{"formula": "CuLaNaTe4", "sg": "P4/nmm", "xc": "r2SCAN+rVV10", "conventional cell volume [Å³]": 391.2, "number of formula units Z": 2, "volume per atom [Å³]": 27.94}
{"formula": "Ni4Ta2O9", "sg": "P-3c1", "xc": "r2SCAN+U", "conventional cell volume (30 atoms) [Å³]": 318.0}
{"formula": "Zr4GaN2S", "sg": "P-6m2", "xc": "DFT-LDA", "conventional cell volume [Å³]": 119.4, "number of atoms in the cell": 8}
{"formula": "Bi2Pt", "sg": "C2/m", "xc": "TM", "conventional cell volume [Å³]": 302.1, "number of formula units Z": 4}
{"formula": "Ca2MgSe3", "sg": "P-3m1", "xc": "SCAN+rVV10", "conventional cell volume [Å³]": 143.9, "number of formula units Z": 1}
{"formula": "AgZn2Zr", "sg": "Fm-3m", "xc": "rSCAN", "conventional cell volume (16 atoms) [Å³]": 264.8}
{"formula": "AlCl7S", "sg": "R3m", "xc": "r2SCAN+D4", "conventional cell volume (hexagonal axes) [Å³]": 818.6, "number of atoms in the cell": 27}
{"formula": "Ba2CuNbO6", "sg": "Fm-3m", "xc": "r2SCAN+U", "conventional cell volume [Å³]": 525.2, "number of atoms in the cell": 40}
{"formula": "SbTaTe6V", "sg": "P-31c", "xc": "r2SCAN+rVV10", "conventional cell volume (18 atoms) [Å³]": 533.2}
{"formula": "AlB2-type Ni2Th", "xc": "r2SCAN meta-GGA", "conventional cell volume [Å³]": 54.36, "number of atoms in the cell": 3}
{"formula": "Bi3InTe4", "sg": "I4/mmm", "xc": "r2SCAN+rVV10", "conventional cell volume [Å³]": 525.3, "number of formula units Z": 2}
{"formula": "Po2Rb2Zn", "sg": "Ibam", "xc": "optB88-vdW", "conventional cell volume [Å³]": 826.3, "number of atoms in the cell": 20, "volume per atom [Å³]": 41.31}
{"formula": "NaCa3TiO5", "sg": "C2/m", "xc": "r2SCAN meta-GGA", "conventional cell volume [Å³]": 508.0, "number of atoms in the cell": 40}
{"formula": "CdMg3Te4", "sg": "P-43m", "xc": "r2SCANh", "conventional cell volume (8 atoms) [Å³]": 271.1}
{"formula": "CuMgPd2", "sg": "P4/mmm", "xc": "DFT (PBEsol)", "conventional cell volume (Z = 1) [Å³]": 56.08, "volume per atom [Å³]": 14.02}
{"formula": "NbTaZn2", "sg": "P4/mmm", "xc": "r2SCAN meta-GGA", "conventional cell volume [Å³]": 63.19, "number of formula units Z": 1}